DFT results

formula; space group; method; remark; result
AuRhTa6; Pm-3; r2SCAN; -; cell volume (8 atoms) 138.5 Å³
Cr5NaS8; P2/m; r2SCAN; -; "cell volume 258.4 Å³; number of formula units Z 1; volume per atom 18.46 Å³"
Zn5Se4Te; I4/mmm; PBEsol; -; cell volume (20 atoms) 385.8 Å³
CoFeMn; I4mm; PET-OMat-S (machine-learned potential); -; cell volume (Z = 2) 66.15 Å³
Cu4CsS3; P4/mmm; r2SCAN; -; "cell volume (8 atoms) 150.8 Å³; volume per atom 18.86 Å³"
WHfTiO6; P1; PBEsol; -; "cell volume 189.9 Å³; number of formula units Z 1"
rock salt CaSe; Fm-3m; PET-OMat-S (machine-learned potential); -; "cell volume (8 atoms) 212.6 Å³; volume per atom 26.57 Å³"
Tm2SmNa3Se6; C2/m; r²SCAN+rVV10; -; "cell volume (Z = 2) 598.8 Å³; volume per atom 24.95 Å³"
PtRh4; I4/m; PBEsol; -; "cell volume 138.0 Å³; number of atoms in the cell 10; volume per atom 13.80 Å³"
Pd2Sm4CaSb; I4/mcm; r2SCAN; -; "cell volume (Z = 4) 859.2 Å³; volume per atom 26.85 Å³"
spinel Cr2FeS4; Fd-3m; PBE; not the ground state; "cell volume 997.5 Å³; number of atoms in the cell 56; volume per atom 17.81 Å³"
SnGeSi; Pm; PBE; -; "cell volume 317.4 Å³; number of atoms in the cell 12"
NiAl5; C2/m; MACE-MPA-0 (machine-learned potential); -; "cell volume 178.2 Å³; number of atoms in the cell 12; volume per atom 14.85 Å³"
AlCoLa; C2/m; MACE-MPA-0 (machine-learned potential); -; "cell volume 241.5 Å³; number of atoms in the cell 12; volume per atom 20.13 Å³"
Cs3RbSn4Bi4; Cm; PBEsol; -; "cell volume 999.8 Å³; number of formula units Z 2"
SnBaN2; P4/nmm; SevenNet-0 (machine-learned potential); -; "cell volume (8 atoms) 148.0 Å³; volume per atom 18.50 Å³"
α-UO3; P-3m1; r²SCAN+rVV10; -; "cell volume 50.68 Å³; number of atoms in the cell 4"
Zn2SeTe; R3m; AM05; -; "cell volume (hexagonal axes) 304.7 Å³; number of formula units Z 3"
Li2SrSe2; P-3m1; MACE-MPA-0 (machine-learned potential); -; cell volume (5 atoms) 118.7 Å³
BaAuSn2Ge; I4mm; r2SCAN; -; cell volume (Z = 2) 264.1 Å³
ordered In0.5Al0.5P; I-42d; PET-OMAD-S (machine-learned potential); -; "cell volume 363.7 Å³; number of atoms in the cell 16; volume per atom 22.73 Å³"
Ta3W2Ru; P4/mmm; r2SCAN; -; cell volume (Z = 1) 98.77 Å³
C2H2N4O12; P21/c; r²SCAN+rVV10; -; "cell volume 433.6 Å³; number of atoms in the cell 40"
V2AlC MAX phase; P63/mmc; vdW-DF-cx; -; "cell volume 94.08 Å³; number of formula units Z 2"